Crystal; Space group; Theory; Result
Mn₂CrAl; Fm3̄m; r2SCAN; "conventional cell volume 231.4 Å³; number of formula units Z 4"
NaLaIn₂Cl₆; R3; MACE-MPA-0 (machine-learned potential); "conventional cell volume (hexagonal axes) 992.7 Å³; number of atoms in the cell 30"
RhNiZnGa; F4̄3m; MACE-MPA-0 (machine-learned potential); "conventional cell volume 211.0 Å³; number of atoms in the cell 16"
CoAuIn3; P3m1; PET-OMat-S (machine-learned potential); "conventional cell volume 101.2 Å³; number of formula units Z 1"
Ca₄Ni₂CuC₅; C2/m; r2SCAN; conventional cell volume (24 atoms) 379.0 Å³
Hf2ZrO6; Pmn21; r2SCAN; "conventional cell volume (18 atoms) 202.0 Å³; volume per atom 11.22 Å³"
YAl3N4; Cm; r²SCAN+rVV10; "conventional cell volume 194.6 Å³; number of formula units Z 2; volume per atom 12.16 Å³"
Zr₆RuC; P1̄; HSE06; "conventional cell volume (8 atoms) 157.7 Å³; volume per atom 19.71 Å³"